DFT results

According to r²SCAN+rVV10, Bi1 Cs1 O2 in C2/c, monoclinic has a magnetization M of 0.00 μ_B/atom. According to r²SCAN+rVV10, Ac2 Br1 Ir1 in R3̄m, rhombohedral has an asymmetry parameter of the electric field gradient at Ac of 0.00, an electric field gradient Vzz at Br of 1.95 ×10²¹ V/m², an asymmetry parameter of the electric field gradient at Br of 0.00, an absolute value of the nuclear quadrupole coupling constant of bromine of 14.5 MHz and a highest Br NQR frequency of 7.27 MHz. According to DFT-HSE06, Cs2Hg3I8·H2O in Cm has an electronic contribution to the dielectric constant of 4.11, a n of 2.03, a birefringence Δn of 0.070, an electronic zero-frequency reflectivity R(0) of 0.115 and an electronic polarizability of 71.0 Å³ per formula unit. According to r²SCAN+rVV10, hexagonal antiperovskite Ba₃SbN has an average vibrational frequency of the barium atoms of 82 1/cm, an average vibrational frequency of the antimony atoms of 74 1/cm and an average vibrational frequency of the nitrogen atoms of 306 1/cm. At the DFT-r2SCAN level, La8RuRh2 in C2/m shows an average Bader charge of La of 0.75 e, an average Bader charge of Ru of -2.01 e and an average Bader charge of Rh of -1.99 e. According to r²SCAN+rVV10, K2Sc2SnS6 in C2/m has a cv at 298 K of 0.525 kJ/(kg K). At the r²SCAN+SOC level, Cl5 Cr1 Cs2 in P4/mmm, tetragonal shows an orbital moment of Cr for a-axis magnetisation of -0.022 μB. At the r²SCAN+U level, Br2 F1 In1 V1 in P4/mmm, tetragonal shows a magnetization M of 0.00 μ_B/atom.